Simulation summary

Q: What does DFT-PBEsol give for K$_2$H$_2$SSe in Pm?
A: The volume per atom is 23.6 Å3/atom.

Task: estimate the r2SCAN+rVV10 with HSE06 band edges result for Sb vacancy in InSb2S4Cl in C2/m (site 4i at 0.45 0 0.22).
Answer: zero-phonon line for electron capture in charge state +2 1.65 eV, Franck–Condon shift for electron capture at charge +2 0.48 eV, peak emission energy E$_{em}$ for electron capture at charge +2 (if radiative) 1.17 eV and emission bandwidth at 300 K for electron capture by a center of charge +2 0.39 eV

Q: What does PET-OMat-S (machine-learned potential) give for Y$_3$AsS$_2$ in P$\bar{3}$m1?
A: The volume per atom is 22.3 Å3/atom.

Q: What does DFT-r2SCAN give for NdBi$_2$O$_4$I in P4/mmm (300 K)?
A: The median group speed of heat-carrying modes in the direction of best heat conduction is 1.6 km/s and the κ-weighted median phonon lifetime for transport along the most conductive direction is 11 ps.

Task: estimate the r2SCAN+rVV10 result for AlAsS$_3$ in C2/m.
Answer: E$_{hull}$ 50 meV atom⁻¹, cohesive energy 3.87 eV per atom and density ρ 3.03 g/cm3

Q: What does DFT-r2SCAN give for Sc$_3$Ag$_2$Ga in P4/mmm?
A: The hyperbolic bandwidth is 0.00 eV and the mean ε2 over 800–2500 nm (interband only, no Drude term) is 29.

Task: estimate the DFT-r2SCAN result for Na5AgCl6 in C2/m.
Answer: hole effective mass at 6° from [101] 2.2 m_0, hole effective mass along the b axis 7.3 m_0 and hole effective mass at 6° from [10$\bar{1}$] 35 m_0

Task: estimate the DFT-HSE06 result for a complex of an aluminum substitutional and a phosphorus substitutional in C in Fd$\bar{3}$m.
Answer: metastable transition level ε(−/2−) measured from the VBM 4.44 eV and metastable transition level ε(−/2−) measured down from the CBM 0.86 eV